Calculated properties

compound & space group & theory & result \\
\hline
C₁₀H₁₉Cl₂N₅O₂ & P2₁, no. 4 & r²SCAN+rVV10 & number of electrons in occupied 2p states per N atom 3.7; centroid of the occupied N 2p PDOS (E_VBM = 0) -6.02 eV; number of electrons in occupied 3p states per Cl atom 5.7; centroid of the occupied Cl 3p PDOS (E_VBM = 0) -0.71 eV \\
Ca₂SnMoO₆ & P2₁/c, no. 14 & r²SCAN & number of electrons in occupied 5s states per Sn atom 0.6; centroid of the occupied Sn 5s PDOS (E_VBM = 0) -8.90 eV; number of electrons in occupied 5p states per Sn atom 0.9; centroid of the occupied Sn 5p PDOS (E_VBM = 0) -6.40 eV; number of electrons in occupied 4d states per Mo atom 3.8; centroid of the occupied Mo 4d PDOS (E_VBM = 0) -3.99 eV \\
LaScRuSi₂ & I4̄m2, no. 119 & r²SCAN & number of electrons in occupied 5d states per La atom 2.3; E_F-referenced center of mass of the occupied La 5d partial DOS -2.31 eV; number of electrons in occupied 4f states per La atom 0.2; E_F-referenced center of mass of the occupied La 4f partial DOS -1.73 eV; number of electrons in occupied 3d states per Sc atom 1.8; E_F-referenced center of mass of the occupied Sc 3d partial DOS -1.91 eV \\
MgZnO2 & P3m1 & r²SCAN & number of electrons in occupied 3d states per Zn atom 9.9; centroid of the occupied Zn 3d PDOS (E_VBM = 0) -4.30 eV; number of electrons in occupied 2p states per O atom 5.5; centroid of the occupied O 2p PDOS (E_VBM = 0) -2.41 eV \\
LiPbNpCl₆ & P3̄1c, no. 163 & r²SCAN+U & number of electrons in occupied 3p states per Cl atom 5.5; centroid of the occupied Cl 3p PDOS (E_VBM = 0) -3.22 eV \\
Mn₄Pd₁₅Au & P4/mmm, no. 123 & r²SCAN & number of electrons in occupied 3d states per Mn atom 5.4; E_F-referenced center of mass of the occupied Mn 3d partial DOS -2.89 eV; number of electrons in occupied 4d states per Pd atom 9.4; E_F-referenced center of mass of the occupied Pd 4d partial DOS -2.61 eV; number of electrons in occupied 5d states per Au atom 9.7; E_F-referenced center of mass of the occupied Au 5d partial DOS -4.13 eV \\
PbNi2F9 & C2 & r²SCAN+U & number of electrons in occupied 2p states per F atom 5.6; centroid of the occupied F 2p PDOS (E_VBM = 0) -3.18 eV \\
K7Au5O2 & Immm & r²SCAN & number of electrons in occupied 3p states per K atom 6.0; centroid of the occupied K 3p PDOS (E_VBM = 0) -13.76 eV; number of electrons in occupied 5d states per Au atom 9.8; centroid of the occupied Au 5d PDOS (E_VBM = 0) -2.68 eV; number of electrons in occupied 2p states per O atom 5.2; centroid of the occupied O 2p PDOS (E_VBM = 0) -1.69 eV \\
La₂Zn₃Ge₆ & Cmcm, no. 63 & r²SCAN & number of electrons in occupied 5d states per La atom 2.3; E_F-referenced center of mass of the occupied La 5d partial DOS -3.14 eV; number of electrons in occupied 4f states per La atom 0.2; E_F-referenced center of mass of the occupied La 4f partial DOS -1.77 eV; number of electrons in occupied 3d states per Zn atom 9.9; E_F-referenced center of mass of the occupied Zn 3d partial DOS -7.93 eV \\
PbInI₂Cl & Cmcm, no. 63 & r²SCAN+rVV10 & number of electrons in occupied 5p states per I atom 5.2; centroid of the occupied I 5p PDOS (E_VBM = 0) -1.79 eV; number of electrons in occupied 3p states per Cl atom 5.5; centroid of the occupied Cl 3p PDOS (E_VBM = 0) -2.94 eV \\
TaFe₃B₂ & P6/mmm, no. 191 & r²SCAN & number of electrons in occupied 5d states per Ta atom 3.9; E_F-referenced center of mass of the occupied Ta 5d partial DOS -3.08 eV; number of electrons in occupied 3d states per Fe atom 6.8; E_F-referenced center of mass of the occupied Fe 3d partial DOS -2.97 eV; number of electrons in occupied 2p states per B atom 2.7; E_F-referenced center of mass of the occupied B 2p partial DOS -4.43 eV \\
LaGa₂ & P6/mmm, no. 191 & r²SCAN & number of electrons in occupied 4p states per Ga atom 2.2; E_F-referenced center of mass of the occupied Ga 4p partial DOS -2.27 eV \\
CaPtAl₁₁ & C2/m, no. 12 & r²SCAN & number of electrons in occupied 5d states per Pt atom 9.0; E_F-referenced center of mass of the occupied Pt 5d partial DOS -4.91 eV; number of electrons in occupied 3p states per Al atom 2.2; E_F-referenced center of mass of the occupied Al 3p partial DOS -4.39 eV \\
La₃Pt₂Zn₂Ge₄ & Immm, no. 71 & r²SCAN & number of electrons in occupied 5d states per La atom 2.1; E_F-referenced center of mass of the occupied La 5d partial DOS -2.71 eV; number of electrons in occupied 4f states per La atom 0.2; E_F-referenced center of mass of the occupied La 4f partial DOS -1.77 eV; number of electrons in occupied 5d states per Pt atom 9.0; E_F-referenced center of mass of the occupied Pt 5d partial DOS -3.52 eV \\
KPuO3Cl & Cmcm & r²SCAN+U & number of electrons in occupied 2p states per O atom 4.4; centroid of the occupied O 2p PDOS (E_VBM = 0) -2.84 eV; number of electrons in occupied 3p states per Cl atom 5.5; centroid of the occupied Cl 3p PDOS (E_VBM = 0) -1.69 eV \\
Ge₂P₂S₆ & P2₁/c, no. 14 & r²SCAN & number of electrons in occupied 4s states per Ge atom 1.9; centroid of the occupied Ge 4s PDOS (E_VBM = 0) -6.05 eV; number of electrons in occupied 4p states per Ge atom 1.8; number of electrons in occupied 3p states per P atom 2.9; number of electrons in occupied 3p states per S atom 4.5; centroid of the occupied S 3p PDOS (E_VBM = 0) -2.61 eV \\
PtAu₂Sn₂Sb₂ & C2/m, no. 12 & r²SCAN & number of electrons in occupied 5p states per Sn atom 2.5; E_F-referenced center of mass of the occupied Sn 5p partial DOS -3.63 eV; number of electrons in occupied 5s states per Sb atom 1.8; E_F-referenced center of mass of the occupied Sb 5s partial DOS -9.58 eV; number of electrons in occupied 5p states per Sb atom 3.4; E_F-referenced center of mass of the occupied Sb 5p partial DOS -3.55 eV \\
KB₃SeO₇ & P2₁/c, no. 14 & r²SCAN & number of electrons in occupied 2p states per O atom 4.9; centroid of the occupied O 2p PDOS (E_VBM = 0) -3.12 eV \\
RbCdIn₂Br₅ & I4/mcm, no. 140 & r²SCAN+rVV10 & number of electrons in occupied 5p states per In atom 0.9; number of electrons in occupied 4p states per Br atom 5.5; centroid of the occupied Br 4p PDOS (E_VBM = 0) -2.68 eV \\
La₄CN & P2/m, no. 10 & r²SCAN+rVV10 & number of electrons in occupied 2p states per N atom 3.8; E_F-referenced center of mass of the occupied N 2p partial DOS -3.32 eV \\
Ba₂Cu₄USe₆ & P2₁/c, no. 14 & r²SCAN & number of electrons in occupied 5p states per Ba atom 6.0; centroid of the occupied Ba 5p PDOS (E_VBM = 0) -13.54 eV; number of electrons in occupied 3d states per Cu atom 9.8; centroid of the occupied Cu 3d PDOS (E_VBM = 0) -2.33 eV; number of electrons in occupied 6d states per U atom 2.6; number of electrons in occupied 5f states per U atom 3.0 \\
Pd6TeSe & Amm2 & r²SCAN & number of electrons in occupied 4d states per Pd atom 9.3; E_F-referenced center of mass of the occupied Pd 4d partial DOS -2.67 eV; number of electrons in occupied 5s states per Te atom 1.7; E_F-referenced center of mass of the occupied Te 5s partial DOS -12.72 eV; number of electrons in occupied 5p states per Te atom 3.9; E_F-referenced center of mass of the occupied Te 5p partial DOS -5.29 eV \\
TbPdTl & P6̄2m, no. 189 & r²SCAN & number of electrons in occupied 6p states per Tl atom 2.2; E_F-referenced center of mass of the occupied Tl 6p partial DOS -2.26 eV \\
Y₃Mg₁₁ & Immm, no. 71 & r²SCAN & number of electrons in occupied 4d states per Y atom 2.6; E_F-referenced center of mass of the occupied Y 4d partial DOS -1.09 eV \\